First-principles data

Within r2SCAN+rVV10, Cl$_6$CsNaPu (P$\bar{3}$1c) is found to have a volume of the conventional unit cell (18 atoms) of 639.2 Å³. Within HSE, rock salt InSe is found to have a cell volume (Z = 4) of 200.8 Å³. Within B3LYP, graphite (C) (P6$_3$/mmc) (remark: it relaxed far from the starting structure) is found to have a volume of the unit cell of 64.12 Å³, a number of atoms in the cell of 4 and a volume per atom of 16.03 Å³. Bi$_2$ClF$_3$O (C2/m) was studied in r²SCAN, where its unit-cell volume (Z = 4) equals 469.8 Å³.